First-principles data

Q: What does r2SCAN meta-GGA give for GdRh6SnB2 [Fm-3m]?
A: The total magnetization per formula unit is 6.39 μB.

Task: estimate the r2SCAN+U+rVV10 result for PbV2Cl6 [P-31m].
Answer: total magnetic moment 0.00 μB per formula unit

Q: What does r2SCAN meta-GGA give for YSc2N3 [Immm]?
A: The total magnetic moment is 0.00 μB per formula unit.

Task: estimate the r2SCAN meta-GGA result for CaCu2F8 [I422].
Answer: total magnetic moment 0.00 μB/formula unit

Q: What does r2SCAN+U give for CuGeO3 [P21/c]?
A: The total magnetic moment is 0.00 μB per formula unit.

Q: What does r2SCAN meta-GGA give for Li2YCuP2 [P3m1]?
A: The net magnetic moment is 0.00 μB/formula unit.

Q: What does r2SCAN meta-GGA give for K2RhTl [Fm-3m]?
A: The net magnetic moment is 0.00 μB/formula unit.

Q: What does r2SCAN meta-GGA give for Sm2Pd3Si5 [Ibam] (remark: 4f moments left out)?
A: The net moment per formula unit is 0.00 μB.

Task: estimate the WC result for Pr2O2Te [P-3m1] (remark: another spin order may be lower).
Answer: net magnetic moment 4.0 μB/formula unit

Q: What does r2SCAN+rVV10 give for IrNb9S20 [P-1] (remark: the magnetic order is undecided)?
A: The total magnetic moment is 0.00 μB per formula unit.

Q: What does r2SCAN+U give for Tl2Ni2O7 [C2]?
A: The net magnetic moment is 0.00 μB per formula unit.

Task: estimate the r2SCAN meta-GGA result for Ba2MnS3F2 [Pnma].
Answer: total spin moment 3.00 μB/formula unit

Task: estimate the vdW-DF result for Co2FeSi [Fm-3m].
Answer: magnetic moment 5.40 μB/formula unit

Task: estimate the r2SCAN meta-GGA result for LiBiGe3Te5 [Cm].
Answer: magnetic moment 0.00 μB per formula unit

Q: What does r2SCAN meta-GGA give for Ta4CuC [Cm]?
A: The total spin moment per formula unit is 0.00 μB.

Task: estimate the SOGGA result for VTe2 [P-6m2] (remark: other calculations of this phase find no net moment).
Answer: magnetic moment 0.89 μB per formula unit